InIrHfMg (#216) by optB86b-vdW -> magnetic moment 0.00 μB per formula unit
MnAl30HfO48 (P1) by r2SCAN (remark: the magnetic order is undecided) -> magnetic moment 5.00 μB per formula unit
La2Co2SnSi (P4mm) by r2SCAN -> magnetic moment 2.86 μB per formula unit
V6InSe8 (#2) by r2SCAN -> magnetic moment 0.00 μB per formula unit
TlCsCl4 (#88) by r2SCAN -> magnetic moment 0.00 μB per formula unit
AlGaBaS4 (#70) by r2SCAN+rVV10 -> magnetic moment 0.00 μB per formula unit
In5Mg3 (#65) by r2SCAN -> magnetic moment 0.00 μB per formula unit
Hf3N4 (#227) by PBE -> magnetic moment 0.00 μB per formula unit